Calculated properties

Task: estimate the PBEsol+DMFT result for the (100) surface of BaFeSi3 [I4mm] (8.5 Å film).
Answer: Sommerfeld constant 28.060 mJ/(mol K²)

Q: What does PBEsol+DMFT give for HfTiIr [Imma]?
A: The Sommerfeld constant is 5.916 mJ/(mol K²).

Q: What does PBEsol+DMFT give for a two-dimensional crystal of MoReS₃Se [P2/m] (2-layer stack)?
A: The Sommerfeld constant is 7.698 mJ/(mol K²).

Task: estimate the PBEsol+DMFT result for HfTiIr6 [Fm-3m].
Answer: Sommerfeld constant 13.624 mJ/(mol K²)

Q: What does PBEsol+DMFT give for BaSrPt2Ni2 [Imm2]?
A: The Sommerfeld constant is 16.602 mJ/(mol K²).

Task: estimate the PBEsol+DMFT result for TiVPb2S8 [P-3m1].
Answer: Sommerfeld constant 60.05 mJ/(mol K²)

Q: What does PBEsol+DMFT give for the (001) facet of RuIr [Pmma] (9.4 Å thick film)?
A: The Sommerfeld constant is 8.142 mJ/(mol K²).

Task: estimate the PBEsol+DMFT result for Co2Al2PbSi [Imma].
Answer: Sommerfeld constant 14.874 mJ/(mol K²)